BCaCuPt3 (P6/mmm, hexagonal) was studied in OFR2, where its ΔHf equals -0.67 eV per atom. As4Ca3Cu2Mg2 (P-3m1, trigonal) was studied in PET-OMat-S (machine-learned potential), where its ΔHf equals -0.86 eV per atom. Pb2SnTe4Zn (P2/m, monoclinic) was studied in r2SCAN+SOC (remark: doubtful: it includes the strain energy of another functional's geometry), where its ΔHf equals -0.29 eV per atom. Mn4Co8Ge3P (Pm-3m) was studied in r²SCAN, where its ΔHf equals -0.19 eV per atom. RbScTe3Zn (Cmcm, orthorhombic) was studied in r2SCAN+rVV10, where its ΔHf equals -1.17 eV per atom. FeB-type CuYb was studied in r²SCAN, where its ΔHf equals -0.23 eV per atom. Ta4RhIn (I422) was studied in SOGGA11, where its ΔHf equals 0.09 eV per atom. MgSc3Si (I4/mmm, tetragonal) was studied in r²SCAN, where its ΔHf equals -0.38 eV per atom.